Task: estimate the r²SCAN result for MgAlBO4 (Pnma).
Answer: fraction of the full-spectrum IR intensity in the strongest line between 770 and 1250 cm⁻¹ 16 %, integrated molar absorption coefficient of the strongest IR line from 770 to 1250 cm⁻¹ 858 km/mol per formula unit and volume-normalised total infrared band strength in the range 770–1250 cm⁻¹ 38.47 km/mol per Å³